1. dinickel germanide in P63/mmc, No. 194: r²SCAN reflectivity (450 nm) 37 %, reflectivity (550 nm) 47 %, reflectivity (633 nm) 50 %, reflectivity (650 nm) 50 %
2. Na2Sr6Rh in Fm-3m, No. 225: r²SCAN reflectivity (450 nm) 44 %, reflectivity (550 nm) 58 %, reflectivity (633 nm) 66 %, reflectivity (650 nm) 68 %
3. SmCuIn in P-62m, No. 189: r²SCAN reflectivity (450 nm) 46 %, reflectivity (550 nm) 54 %, reflectivity (633 nm) 50 %, reflectivity (650 nm) 51 %
4. CaNi2Cu3 in P6/mmm, No. 191: r²SCAN reflectivity (450 nm) 58 %, reflectivity (550 nm) 49 %, reflectivity (633 nm) 57 %, reflectivity (650 nm) 57 %
5. Ca3Sn5 in Cmcm, No. 63: r²SCAN reflectivity (450 nm) 59 %, reflectivity (550 nm) 64 %, reflectivity (633 nm) 62 %, reflectivity (650 nm) 62 %
6. GaZr4S8 in R-3m, No. 166: r²SCAN+rVV10 reflectivity (450 nm) 42 %, reflectivity (550 nm) 31 %, reflectivity (633 nm) 27 %, reflectivity (650 nm) 27 %
7. NaHg5 in Cmmm: r²SCAN reflectivity (450 nm) 65 %, reflectivity (550 nm) 53 %, reflectivity (633 nm) 50 %, reflectivity (650 nm) 50 %
8. La6NiRhIr2 in R3: r²SCAN reflectivity (450 nm) 48 %, reflectivity (550 nm) 47 %, reflectivity (633 nm) 46 %, reflectivity (650 nm) 47 %
9. Hf6ZnGa in P4/mmm: r²SCAN reflectivity (450 nm) 57 %, reflectivity (550 nm) 63 %, reflectivity (633 nm) 61 %, reflectivity (650 nm) 60 %
10. Sc3Pt2Au in P4/mmm: r²SCAN reflectivity (450 nm) 16 %, reflectivity (550 nm) 46 %, reflectivity (633 nm) 61 %, reflectivity (650 nm) 63 %
11. TaFeRhGa in F-43m, No. 216: r²SCAN reflectivity (450 nm) 49 %, reflectivity (550 nm) 48 %, reflectivity (633 nm) 48 %, reflectivity (650 nm) 48 %
12. BaCuAgSb2 in I-4m2, No. 119: r²SCAN+rVV10 reflectivity (450 nm) 48 %, reflectivity (550 nm) 47 %, reflectivity (633 nm) 49 %, reflectivity (650 nm) 49 %
13. PdAu in C2/m, No. 12: r²SCAN reflectivity (450 nm) 53 %, reflectivity (550 nm) 58 %, reflectivity (633 nm) 62 %, reflectivity (650 nm) 63 %
14. Zr6CuO in P-1: r²SCAN reflectivity (450 nm) 54 %, reflectivity (550 nm) 54 %, reflectivity (633 nm) 56 %, reflectivity (650 nm) 56 %
15. Mg4CuZn in I422: r²SCAN reflectivity (450 nm) 82 %, reflectivity (550 nm) 84 %, reflectivity (633 nm) 86 %, reflectivity (650 nm) 86 %
16. Zr4NiBi2 in I4/mcm: r²SCAN reflectivity (450 nm) 42 %, reflectivity (550 nm) 47 %, reflectivity (633 nm) 46 %, reflectivity (650 nm) 46 %
17. ScTiCoRu in F-43m, No. 216: r²SCAN reflectivity (450 nm) 53 %, reflectivity (550 nm) 53 %, reflectivity (633 nm) 51 %, reflectivity (650 nm) 51 %
18. TiCo2Ga5 in I4/mmm, No. 139: r²SCAN reflectivity (450 nm) 50 %, reflectivity (550 nm) 56 %, reflectivity (633 nm) 55 %, reflectivity (650 nm) 54 %
19. SrYMg2 in P4/mmm, No. 123: r²SCAN reflectivity (450 nm) 51 %, reflectivity (550 nm) 47 %, reflectivity (633 nm) 51 %, reflectivity (650 nm) 52 %
20. Ca6MgAl in I4/mmm, No. 139: r²SCAN reflectivity (450 nm) 49 %, reflectivity (550 nm) 59 %, reflectivity (633 nm) 72 %, reflectivity (650 nm) 73 %
21. NiCu5Ga2 in P4/mmm, No. 123: r²SCAN reflectivity (450 nm) 55 %, reflectivity (550 nm) 62 %, reflectivity (633 nm) 73 %, reflectivity (650 nm) 74 %
22. Sc2Pd9Zn in P4/mmm, No. 123: r²SCAN reflectivity (450 nm) 67 %, reflectivity (550 nm) 58 %, reflectivity (633 nm) 49 %, reflectivity (650 nm) 48 %
23. Y2RuRh3Si4 in P-4m2, No. 115: r²SCAN reflectivity (450 nm) 42 %, reflectivity (550 nm) 51 %, reflectivity (633 nm) 53 %, reflectivity (650 nm) 53 %
24. Pt3Bi2Se2 in I213, No. 199: r²SCAN reflectivity (450 nm) 46 %, reflectivity (550 nm) 51 %, reflectivity (633 nm) 49 %, reflectivity (650 nm) 49 %